Formula; Symmetry; Theory; Frequency ω of the strongest infrared-active mode [cm⁻¹]; Maximum IR mode intensity [km/mol]; Total IR intensity [km/mol]; Maximum polar LO phonon wavenumber [cm⁻¹]; experimental value
C2H2N8O3Pb; C2/c; r2SCAN+rVV10 and r2SCAN; 3529; 1296; 5527; 3542; -
U2Cs2O7; C2/m; r²SCAN; 392; 2531; 10015; 874; -
BaSrZnP2; Cmc21; r2SCAN+rVV10 and r2SCAN; 228; 780; 2430; 298; -
TiRb2F6; P63mc; r²SCAN; 559; 1429; 2574; 655; -
tetragonal TaO5P; -; r²SCAN; 1024; 5145; 10063; 1238; -
PdPr2BaO5; P4/mbm; r²SCAN; 577; 1489; 7243; 680; -
NiLaB3O7; Cmme; r2SCAN+U and HSE06; 1169; 3281; 11013; 1349; -
LSO (Lu2SiO5); -; r²SCAN; 973; 870; 5989; 1054; -
rock-salt AgBr; -; r²SCAN; 82; 141; 141; 127; zone-centre LO phonon 138 cm⁻¹ (NaCl type)
MoCaSbO6; C2/c; r2SCAN+U and HSE06; 417; 1291; 8191; 761; -
Sn3MnBa4O12; Im-3m; r2SCAN+U and HSE06; 238; 9043; 19988; 729; -
As2Se2S; C2/m; r2SCAN+rVV10 and r2SCAN; 54; 735; 3022; 351; -
TaSr2N3; Cmc21; r²SCAN; 656; 1773; 6226; 887; -
NdY3S6; P21/m; r²SCAN; 192; 1180; 5521; 364; -
In2Zn3S6; P3m1; r2SCAN+rVV10 and r2SCAN; 225; 715; 3751; 404; -
Zr3In2OF12; R-3m; r²SCAN; 434; 1575; 8224; 674; -